Simulation summary

1. chalcopyrite SnZnP2: r2SCAN single-axis r.m.s. amplitude of vibration of P at 0 K 4.8 pm, single-axis r.m.s. amplitude of vibration of P at 300 K 8.6 pm, single-axis r.m.s. amplitude of vibration of Zn at 0 K 4.7 pm, single-axis r.m.s. amplitude of vibration of Zn at 300 K 9.9 pm, single-axis r.m.s. amplitude of vibration of Sn at 0 K 3.7 pm, single-axis r.m.s. amplitude of vibration of Sn at 300 K 8.5 pm
2. ordered Hf0.5Ti0.5O2 in No. 2: r2SCAN single-axis r.m.s. amplitude of vibration of O at 0 K 5.4 pm, single-axis r.m.s. amplitude of vibration of O at 300 K 7.6 pm, single-axis r.m.s. amplitude of vibration of Ti at 0 K 3.7 pm, single-axis r.m.s. amplitude of vibration of Ti at 300 K 6.2 pm, single-axis r.m.s. amplitude of vibration of Hf at 0 K 2.8 pm, single-axis r.m.s. amplitude of vibration of Hf at 300 K 5.9 pm
3. CaB4O7 in No. 31: r2SCAN single-axis r.m.s. amplitude of vibration of B at 0 K 4.8 pm, single-axis r.m.s. amplitude of vibration of B at 300 K 5.8 pm, single-axis r.m.s. amplitude of vibration of O at 0 K 4.8 pm, single-axis r.m.s. amplitude of vibration of O at 300 K 6.4 pm, single-axis r.m.s. amplitude of vibration of Ca at 0 K 5.3 pm, single-axis r.m.s. amplitude of vibration of Ca at 300 K 9.3 pm
4. Al2SrS4 in No. 66: r2SCAN single-axis r.m.s. amplitude of vibration of Al at 0 K 5.2 pm, single-axis r.m.s. amplitude of vibration of Al at 300 K 9.7 pm, single-axis r.m.s. amplitude of vibration of S at 0 K 5.4 pm, single-axis r.m.s. amplitude of vibration of S at 300 K 10.2 pm, single-axis r.m.s. amplitude of vibration of Sr at 0 K 4.8 pm, single-axis r.m.s. amplitude of vibration of Sr at 300 K 11.5 pm